Simulation summary

r2SCAN+U+rVV10 run on monoclinic KPbMnBr5 (space group No. 15) finished: enthalpy of formation = -1.31 eV per atom
DFT-r2SCAN run on tetragonal HoPS4 (space group No. 142) finished: enthalpy of formation = -1.21 eV per atom
AM05 run on Ca2AgPt3 (space group R-3m) finished: enthalpy of formation = -0.71 eV per atom
r2SCAN+U+rVV10 run on CoCl2·2H2O (space group C2/m) finished: enthalpy of formation = -1.09 eV per atom [measured: formation enthalpy -220.6 kcal/mol for CoCl2(H2O)2 (298.15 K)]
DFT-HSE06 run on tetragonal K2CdZrO4 (space group No. 82) (remark: doubtful: it relaxed to a cell whose proportions differ from the given one's by over 8%) finished: enthalpy of formation = -2.12 eV per atom
r2SCAN+rVV10 run on tetragonal CuZn2AlS4 (space group No. 82) finished: enthalpy of formation = -0.97 eV per atom
DFT-r2SCAN run on Mg3Rh2Ga2 (space group R-3m) finished: enthalpy of formation = -0.55 eV per atom
r2SCAN+U+rVV10 run on triclinic Tl2PbFeBr6 (space group No. 2) finished: enthalpy of formation = -0.91 eV per atom
DFT-r2SCAN run on hexagonal BaAg2 (space group No. 191) finished: enthalpy of formation = -0.30 eV per atom
DFT-r2SCAN run on monoclinic Ca4AgGa (space group No. 15) finished: enthalpy of formation = -0.27 eV per atom
DFT-r2SCAN run on tetragonal Ta4CoSi (space group No. 97) finished: enthalpy of formation = -0.43 eV per atom
DFT-PBEsol run on trigonal HfFe5S6 (space group No. 162) (remark: not the ground state) finished: enthalpy of formation = -0.59 eV per atom
DFT-r2SCAN run on hexagonal Ga2Si3O9 (space group No. 193) finished: enthalpy of formation = -2.42 eV per atom
r2SCAN+rVV10 run on orthorhombic Y2Se3 (space group No. 70) finished: enthalpy of formation = -2.19 eV per atom
DFT-r2SCAN run on orthorhombic Y3ZnC (space group No. 62) finished: enthalpy of formation = -0.39 eV per atom
DFT-r2SCAN run on orthorhombic V5B6 (space group No. 65) finished: enthalpy of formation = -0.89 eV per atom